Calculated properties

- K4Mn3F12 (potassium manganese fluoride) [P2/m, #10]: r2SCAN+U unit cell volume 278.5 Å³, number of formula units Z 1
- Ca-Zr-Pd compound CaZr2Pd2 [I4/mmm, #139]: r2SCAN unit cell volume 231.9 Å³, number of formula units Z 2, volume per atom 23.19 Å³